Simulation summary

V on Zn's site in CdZn4Te4S [Imm2] (site 4d at 0 0.41 0.05) was studied in r²SCAN+rVV10 with HSE06 band edges (remark: further charges may be stable), where its (1+/0) charge transition level above the VBM equals 0.86 eV and its donor ionization energy (1+/0) equals 1.15 eV.
Within HSE06, Fe at the Al position in Ag2Al2TeSe3 [C2] is found to have an acceptor ionization energy (0/1−) of 0.83 eV and a (0/1−) charge transition level below the CBM of 1.37 eV.
Within HSE06, Tb at the Cu position in Cu2ZrTe3 [C2/m] (site 4i at 0.05 0 0.15) (remark: further charges may be stable; 4f levels left out) is found to have a (2+/1+) charge transition level above the VBM of 0.06 eV, a (2+/1+) charge transition level below the CBM of 0.24 eV, a (1+/0) charge transition level above the VBM of 0.24 eV and a donor ionization energy (1+/0) of 0.06 eV.
Within HSE06, a H interstitial defect in α-PbO2-type GeO2 is found to have a (1+/0) charge transition level above the VBM of 3.96 eV and a donor ionization energy (1+/0) of 0.02 eV.
Within r²SCAN with HSE06 band edges, Eu on Ca's site in Li4Ca2MgSi2N6 [C2/m] is found to have a (1+/0) charge transition level above the VBM of 2.05 eV, a donor ionization energy (1+/0) of 2.54 eV, an acceptor ionization energy (0/1−) of 4.43 eV and a (0/1−) charge transition level below the CBM of 0.16 eV.
Zr on Nb's site in amorphous Nb2O5 (mean over sites) was studied in HSE06 (remark: this method failed its lab check; a learned potential made the glass; the carrier often lies away from the defect), where its (1−/2−) charge transition level above the VBM equals 3.93 eV and its (1−/2−) charge transition level below the CBM equals 0.38 eV.
Within DD-RSH-CAM, Sb at the Te position in BaTeS3 [Pnma] (remark: further charges may be stable) is found to have a (1+/1−) charge transition level above the VBM of 1.28 eV and a (1+/1−) charge transition level below the CBM of 1.85 eV.
Within HSE06, N on Te's site in BiSiTe3 [P-31m] is found to have an acceptor ionization energy (0/1−) of 0.02 eV and a (0/1−) charge transition level below the CBM of 1.16 eV.
Within r²SCAN with HSE06 band edges, a S vacancy in Cd4BeS5 [I-4] (site 2c at 0 0.5 0.25) is found to have a (2+/0) charge transition level above the VBM of 1.25 eV and a (2+/0) charge transition level below the CBM of 1.35 eV.
A complex of Na at the Ca position and Na at the Ca position in alpha-CaF2 was studied in r2SCAN, where its acceptor ionization energy (0/1−) equals 0.29 eV and its (1−/2−) charge transition level above the VBM equals 1.10 eV.
Within DD-RSH-CAM, an I vacancy in TaI2Cl2 [Immm] (site 4j at 0.5 0 0.19) is found to have a (2+/1+) charge transition level above the VBM of 0.44 eV, a (2+/1+) charge transition level below the CBM of 2.19 eV, a (1+/0) charge transition level above the VBM of 2.02 eV and a donor ionization energy (1+/0) of 0.61 eV.
H vacancy in C13H20N2O [P-1] (site 2i at 0.09 0.23 0.51) was studied in r²SCAN+rVV10 with HSE06 band edges, where its (1+/0) charge transition level above the VBM equals 0.71 eV, its donor ionization energy (1+/0) equals 4.58 eV, its acceptor ionization energy (0/1−) equals 3.90 eV and its (0/1−) charge transition level below the CBM equals 1.38 eV.
Si at the Al position in Cu2GaAlO4 [P-3m1] was studied in r²SCAN with HSE06 band edges, where its (1+/0) charge transition level above the VBM equals 2.80 eV and its donor ionization energy (1+/0) equals 0.09 eV.
Li at the Cd position in Hg3CdS4 [I-42m] was studied in HSE06, where its (1+/1−) charge transition level above the VBM equals 0.34 eV and its (1+/1−) charge transition level below the CBM equals 0.48 eV.
Within HSE06, a Se vacancy in ZnIn2Se2S2 [P1] (site 1a at 0.92 0.86 0.27) is found to have a (2+/0) charge transition level above the VBM of 0.73 eV and a (2+/0) charge transition level below the CBM of 1.45 eV.
Nb at the Mo position in LiTlNd2Mo4O16 [C2/c] (site 8f at 0.02 0.06 0.09) was studied in r²SCAN with HSE06 band edges (remark: further charges may be stable; 4f levels left out), where its acceptor ionization energy (0/1−) equals 1.13 eV and its (0/1−) charge transition level below the CBM equals 2.68 eV.
Within r²SCAN with HSE06 band edges, F at the O position in BaLa2Sc2O7 [P4_2/mnm] (site 8j at 0.3 0.3 0.29) (remark: further charges may be stable) is found to have a (1+/1−) charge transition level above the VBM of 4.75 eV and a (1+/1−) charge transition level below the CBM of 0.58 eV.
Mg on In's site next to Zr on In's site in bixbyite In2O3 [Ia-3] was studied in PBE0, where its (1+/0) charge transition level above the VBM equals 0.79 eV.
A Se vacancy in La3ZnGaSe7 [P6_3] (site 6c at 0.09 0.57 0.73) was studied in DD-RSH-CAM (remark: further charges may be stable), where its (2+/0) charge transition level above the VBM equals 1.25 eV and its (2+/0) charge transition level below the CBM equals 1.44 eV.
N on S's site in KNbS2 [P63/mmc] was studied in r²SCAN with HSE06 band edges, where its acceptor ionization energy (0/1−) equals 0.09 eV and its (0/1−) charge transition level below the CBM equals 1.20 eV.
A complex of Al at the Hf position and a F interstitial defect in monoclinic HfO2 [P2_1/c] was studied in PBE0 (remark: Al_Hf–F_i(0) can rearrange into a lower defect; Al_Hf–F_i can rearrange into a lower defect), where its (0/2−) charge transition level above the VBM equals 2.46 eV.
Within r²SCAN with HSE06 band edges, a H interstitial defect in In7GaO12 [C2/c] is found to have a (1+/0) charge transition level above the VBM of 2.63 eV and a donor ionization energy (1+/0) of 0.02 eV.
Within HSE06, N vacancy in C18H6F6N2O4 [P21/c] is found to have a (1+/0) charge transition level above the VBM of 0.25 eV, a donor ionization energy (1+/0) of 3.14 eV, an acceptor ionization energy (0/1−) of 2.66 eV and a (0/1−) charge transition level below the CBM of 0.73 eV.
Within r²SCAN with HSE06 band edges, Al at the Zn position in stannite-type Cu2ZnSnSe4 is found to have a (1+/0) charge transition level above the VBM of 0.60 eV and a donor ionization energy (1+/0) of 0.01 eV.